DFT results

Formula  Symmetry  Theory  Result
Sr2Au4GeSi3  P-4m2  DFT-r2SCAN  cell volume (10 atoms) 203.6 Å³
GeIrS2  P2_1/c  r2SCANh  cell volume (Z = 8) 575.4 Å³
Ag  Im-3m  DFT-PBEsol  cell volume (2 atoms) 33.59 Å³
Pb2TiSiO6  P4/mmm  DFT-PBE  cell volume 115.0 Å³; number of formula units Z 1
monoclinic NbTe2  C2/m  r2SCAN+rVV10  cell volume 479.5 Å³; number of atoms in the cell 18
LaLu2AlO6  Pmn2_1  DFT-r2SCAN  cell volume 263.7 Å³; number of atoms in the cell 20
Ba2La2MgIr2O12  R-3  DFT-r2SCAN  cell volume (hexagonal axes, 57 atoms) 759.2 Å³; volume per atom 13.32 Å³
MoIr2  Immm  DFT-r2SCAN  cell volume 87.48 Å³; number of formula units Z 2